Computed values

formula & symmetry & theory & cell volume V (Z = 2) [Å³] \\
\hline
monoclinic Pt2MgSi2 & C2/m & r2SCAN & 164.8 \\